DFT results

| compound | space group | theory | remark | result |
|---|---|---|---|---|
| hafnium sulfide (Hf2S3) | C2/m | r2SCAN+rVV10 | - | density 7.72 g/cm³; energy above competing phases 5 meV/atom; cohesive energy 6.31 eV/atom; states at Fermi level 0.39 per eV per atom |
| amorphous As17Ge10Te73 | - | r2SCAN+rVV10 | a learned potential made the glass | density 5.490 g/cm³; Young's modulus 19.797 GPa; mean coordination 2.480; mean bond length 2.702 Å; formation energy 0.096 eV/atom |